Computed values

columbite cobalt(II) niobate
functional: PBE+D3
remark: D3 may have made this false
static k value: 29.7
lab value: static permittivity = 20.5 (ceramic, at microwave frequencies)

cubic BaSrLuAsO6 (F-43m, no. 216)
functional: BLYP
static k value: 33.9

orthorhombic Mg2AsN3 (Cmc21, no. 36)
functional: DFT (PBEsol)
static k value: 9.2

tetragonal GaTiSbO6 (P42nm, no. 102)
functional: DFT (r2SCAN)
static k value: 23.0

RbC4N5 (P21/c)
functional: DFT (r2SCAN)
static k value: 4.0

BaMnTeO6 (P312)
functional: r2SCAN+U and HSE06
static k value: 10.6

orthorhombic Li3ClI2 (Imm2, no. 44), ε_biax = +1.5% in the (001) plane
functional: DFT (r2SCAN)
static k value: 5.1

monoclinic K3Cr11S18 (C2/m, no. 12)
functional: r2SCAN and PBEsol+U
static k value: 14.0

tetragonal neptunium(IV) chloride (I41/amd, no. 141)
functional: r2SCAN+rVV10 and HSE06
static k value: 14.6

monoclinic MgBeSe2 (Cm, no. 8)
functional: DFT (r2SCAN)
static k value: 7.7

triclinic CsKSb2SSe3 (P1, no. 1), (001)-plane biaxial strain: -2.25%, cell clamped out of plane
functional: DFT (r2SCAN)
static k value: 16.2

orthorhombic Mg2HgZnSe4 (Pmm2, no. 25)
functional: DFT (PBEsol)
remark: doubtful
static k value: 11.1

rhombohedral ordered Ba0.5Ca0.5Te (R3m, no. 160)
functional: DFT (r2SCAN)
static k value: 11.4

hexagonal RbBrF2 (P63/mmc, no. 194)
functional: DFT (PBEsol)
static k value: 5.4

tetragonal AlBN2 (I-42d, no. 122)
functional: DFT (r2SCAN)
static k value: 9.1

orthorhombic TiSn7O16 (Immm, no. 71)
functional: hybrid DFT (HSE06)
static k value: 15.8

monoclinic Sr6SSe3Te2 (C2/m, no. 12)
functional: DFT (PBEsol)
static k value: 12.4

RbMnF4 (P21/c)
functional: r2SCAN+U and HSE06
static k value: 6.4

trigonal MgCd2Te3 (P3m1, no. 156)
functional: DFT (PBEsol)
remark: doubtful
static k value: 10.3